We ran r2SCAN meta-GGA on CuZrSnS4 (Imma, No. 74) and found that its cell volume (Z = 4) is 591.4 Å³ and its volume per atom is 21.12 Å³. We ran HSE06 hybrid DFT on Mg3Cd2HgS6 (P3m1, No. 156) and found that its cell volume is 290.1 Å³ and its number of formula units Z is 1. We ran r2SCAN+rVV10 on FeNbMo2Se8 (Pmm2) and found that its cell volume is 248.8 Å³ and its number of atoms in the cell is 12. When Ba2P (R-3m) is calculated with r2SCAN+rVV10, the cell volume (hexagonal axes, Z = 3) is 449.7 Å³ and the volume per atom is 49.97 Å³. We ran DFT-LDA on alpha-tetrafluoromethane (C2/c, No. 15) and found that its cell volume (20 atoms) is 226.4 Å³. We ran DFT (PBEsol) on Cd3Cu3S2Se4 (P-3m1) and found that its cell volume is 218.9 Å³, its number of formula units Z is 1 and its volume per atom is 18.25 Å³. When Co7In (Fm-3m, No. 225) is calculated with DFT (PBEsol), the cell volume (32 atoms) is 367.8 Å³. We ran DFT (PBE) on ordered RuGe0.5Si0.5 (P2_1, No. 4) and found that its cell volume (8 atoms) is 111.7 Å³. We ran r2SCAN meta-GGA on Ru2CuNi (P4mm, No. 99) and found that its cell volume is 49.49 Å³, its number of atoms in the cell is 4 and its volume per atom is 12.37 Å³. We ran r2SCAN+rVV10 on zirconium nitride bromide (ZrNBr) (P4/nmm, No. 129) and found that its cell volume (6 atoms) is 115.3 Å³. When barium tellurite (BaTeO3) (P2_1/m, No. 11) is calculated with vdW-DF3-opt2, the cell volume is 184.3 Å³ and the number of atoms in the cell is 10. When ZrHf2CuN (P4/mmm, No. 123) is calculated with HSE06 hybrid DFT, the cell volume (5 atoms) is 83.75 Å³. We ran DFT (PBE) on CeCo2B6 (Immm) and found that its cell volume (Z = 2) is 162.0 Å³. We ran HSE06 hybrid DFT on TaNb3AsP3 (Cm) and found that its cell volume (16 atoms) is 256.4 Å³. When Tl3Mn2Br8 (C2/m) is calculated with r2SCAN+U+rVV10, the cell volume is 876.2 Å³ and the number of atoms in the cell is 26. When HfCrGe (I4/mmm, No. 139) is calculated with r2SCAN meta-GGA, the cell volume (12 atoms) is 201.7 Å³ and the volume per atom is 16.81 Å³.